{"formula": "magnesium dititanate (MgTi2O5)", "sg": "Cmcm, orthorhombic", "case": "at 300 K", "xc": "DFT (r2SCAN)", "frequency ω at which the normalized cumulative κL of 100 nm grains reaches 50% [cm^-1]": 111, "frequency ω at which the normalized cumulative κL of 100 nm grains reaches 90% [cm^-1]": 513}
{"formula": "gallium trifluoride (GaF3)", "sg": "Pm-3m, cubic", "xc": "DFT (r2SCAN)", "electron effective mass for density of states calculations [m₀]": 0.42, "effective density of states in the conduction band at 300 K [cm^-3]": 6.9e+18, "mh* [m₀]": 3.3, "hole density-of-states effective mass [m₀]": 15, "valence-band effective DOS at 300 K [cm^-3]": 1.5e+21, "energy separation between the two highest valence bands [eV]": 0.00}
{"formula": "Bi5Au2Ba4", "sg": "P2/m, monoclinic", "xc": "r2SCAN+rVV10", "average net Bader charge per Ba atom [e]": 1.29, "average net Bader charge per Au atom [e]": -0.84, "average net Bader charge per Bi atom [e]": -0.70}
{"formula": "amorphous Ge26Se38Te36", "xc": "r2SCAN+rVV10", "remark": "a learned potential made the glass", "specific heat capacity in the harmonic approximation at 500 K [J/(g K)]": 0.259, "specific heat capacity in the harmonic approximation at 600 K [J/(g K)]": 0.260}
{"formula": "SnGeTe2", "sg": "Cm", "case": "Sb substituting for Sn (site 3 of 4), 1 in 12", "xc": "DFT (PBEsol)", "substitutional energy [eV]": 0.86}
{"formula": "Sr2AlNbO6", "sg": "Fm-3m", "case": "Al vacancy", "xc": "r2SCAN with HSE06 band edges", "remark": "further charges may be stable", "ε(+1/-3) − Ev [eV]": 1.11, "Ec − ε(+1/-3) [eV]": 3.40}
{"formula": "BaAg2Cs3Br9", "sg": "P-3m1, trigonal", "xc": "r2SCAN+rVV10", "L* (CIELAB colour)": 29, "CIELAB red-green coordinate a*": 28, "CIELAB b*": 9, "C* (CIELAB color)": 30}
{"formula": "Zn4PdRh3", "sg": "I4/mmm, tetragonal", "xc": "DFT (r2SCAN)", "shear modulus [GPa]": 78.2, "Young's modulus (Y) [GPa]": 206, "Poisson's ratio σ": 0.32, "volumetric mass density [g/cm3]": 10.5, "K [GPa]": 187, "universal elastic anisotropy index": 0.74}
{"formula": "molybdenum-tantalum-silicon metallic glass (68 at.% Mo, 26 at.% Ta and 6 at.% Si)", "xc": "DFT (r2SCAN)", "remark": "a learned potential made the glass; some cells are partly ordered; this method failed its lab check", "total thermal conductivity at 100 K [W/m-K]": 2.50, "total thermal conductivity at 150 K [W/m-K]": 3.58, "total thermal conductivity at 200 K [W/m-K]": 4.62, "total thermal conductivity at 250 K [W/m-K]": 5.64, "total thermal conductivity at 400 K [W/m-K]": 8.72, "total thermal conductivity at 500 K [W/m-K]": 10.8}
{"formula": "TlBiGeS3", "sg": "P21/m", "xc": "r2SCAN+rVV10", "hole effective mass along the b axis [m₀]": 0.27, "hole eff. mass (15° from [10−1]) [m₀]": 1.1, "hole eff. mass (14° from [101]) [m₀]": 2.4}
{"formula": "GdCsTe3O8", "sg": "R-3, rhombohedral", "xc": "DFT (r2SCAN)", "cell volume per atom [Å3/atom]": 17.6}
{"formula": "Mg3ZnO4", "sg": "Pmmm", "case": "N on O's site, site 2s at 0.5 0 0.24", "xc": "hybrid DFT (HSE06)", "ε(+1/0) − Ev [eV]": 0.69, "Ec − ε(+1/0) [eV]": 4.18, "ε(0/-1) − Ev [eV]": 1.58, "Ec − ε(0/-1) [eV]": 3.30}
{"formula": "VTiAm2O6", "sg": "C2/m, monoclinic", "xc": "r2SCAN+U", "max. atomic-sphere spin moment ms [μB]": 5.77}
{"formula": "Ir7V", "sg": "Fm-3m, cubic", "xc": "DFT (r2SCAN)", "V atomic magnetic moment μ(V) [μB]": 0.84}
{"formula": "Ga3ZnON3", "sg": "P1, triclinic", "case": "antisite N on the O sublattice (N_O), site 1a at 0.16 0.83 0.45", "xc": "r2SCAN with HSE06 band edges", "remark": "further charges may be stable", "ε(0/-1) − Ev [eV]": 0.34, "Ec − ε(0/-1) [eV]": 2.27}
{"formula": "MgCaCs2As2", "sg": "P-4m2, tetragonal", "xc": "r2SCAN+rVV10", "electron effective mass for density of states calculations [m₀]": 0.28, "effective density of states in the conduction band at 300 K [cm^-3]": 3.7e+18, "spacing of the two lowest CBs [eV]": 0.50, "mh* [m₀]": 2.5, "hole density-of-states effective mass [m₀]": 9.6, "valence-band effective DOS at 300 K [cm^-3]": 7.4e+20}
{"formula": "SrAg2C2O6", "sg": "P-3, trigonal", "xc": "r2SCAN+rVV10", "remark": "has imaginary modes", "lowest phonon frequency ω_min (imaginary shown as negative) [cm^-1]": -26, "largest phonon frequency in the Brillouin zone [cm^-1]": 1502, "maximum ωLO(Γ) [cm^-1]": 1502}
{"formula": "Pt3LaP", "sg": "P4mm, tetragonal", "xc": "DFT (r2SCAN)", "shear modulus [GPa]": 59.2, "Young's modulus (Y) [GPa]": 159, "Poisson's ratio σ": 0.34, "volumetric mass density [g/cm3]": 13.7, "K [GPa]": 166, "universal elastic anisotropy index": 0.11}
{"formula": "Cu8Cr", "sg": "I4/mmm, tetragonal", "case": "(100) face, 7.6 Å film", "xc": "DFT (r2SCAN)", "net magnetization [Bohr magnetons per atom]": 0.45}
{"formula": "PdSr2H4", "sg": "I4/mmm, tetragonal", "xc": "DFT (r2SCAN)", "cell volume per atom [Å3/atom]": 15.0}
{"formula": "CaSnO3", "sg": "C2/c", "xc": "DFT (r2SCAN)", "K0 [GPa]": 167, "measured": "CaSnO3 (Pnma): bulk modulus 163 GPa"}
{"formula": "InVCl4", "sg": "C2/c", "xc": "r2SCAN+U+rVV10", "dNN(V–Cl) [Å]": 2.34, "dNN(In–Cl) [Å]": 3.01}
{"formula": "ordered Sb2S0.5Te2.5", "case": "neutral Sb vacancy (V_Sb) (site 3 of 4) in a sheet, 20-atom cell", "xc": "BLYP", "remark": "doubtful: the moment doesn't fit the electron count, so bands are partly filled on this k-mesh", "net μ_spin per cell [μB]": 1.192, "largest single-site spin moment (m_max) [μB]": 0.322}
{"formula": "PdFr2F4", "sg": "P4/mmm, tetragonal", "xc": "hybrid DFT (HSE06)", "calculated energy band gap [eV]": 4.16}
{"formula": "monoclinic silver antimony disulfide", "sg": "C2/c, monoclinic", "xc": "DD-r2SCANH with spin-orbit coupling", "Eg^dir − Eg (DD-r2SCANH) [eV]": 0.17}
{"formula": "Hf2PtSe3STe2", "sg": "Cm", "case": "+1% biaxial strain in the (001) plane", "xc": "r2SCAN+D3(BJ)", "lowest optical-branch frequency at the BZ center (negative for an imaginary mode) [cm^-1]": 47.95}
{"formula": "Na5Cu3HAs4O16", "sg": "P-1", "xc": "r2SCAN+U", "net magnetization [Bohr magnetons per atom]": 0.00}
{"formula": "Ba3B2Se6", "sg": "C2/m, monoclinic", "xc": "r2SCAN+rVV10", "stiffness matrix element C46 [GPa]": -4.5}
{"formula": "Y4GeSeS2", "sg": "P2/m", "xc": "DFT (r2SCAN)", "E_f [eV/atom]": -1.97}
{"formula": "Cu2PaTe3", "sg": "Cmcm", "xc": "vdW-DF-cx", "remark": "the magnetic order is undecided", "net magnetization [Bohr magnetons per atom]": 0.17}
{"formula": "Zr3SiO8", "sg": "I-42m, tetragonal", "case": "P substituting for Si (P_Si)", "xc": "r2SCAN with HSE06 band edges", "remark": "further charges may be stable", "zero-phonon line for hole capture in charge state 0 [eV]": 4.84, "lattice reorganization energy λ (h⁺ capture, initial q = 0) [eV]": 0.77, "average phonon energy for hole capture in charge state 0 [meV]": 80, "Huang–Rhys factor (lower bound) for hole capture in the 0 charge state": 9.6, "classical NMP hole-capture barrier (initial charge state 0) [eV]": 5.37, "peak photon energy emitted if hole capture by the 0 charge state is radiative [eV]": 4.07}
{"formula": "Ca3Hf2Se7", "sg": "I4/mmm", "xc": "DFT (r2SCAN)", "E_f [eV/atom]": -1.63}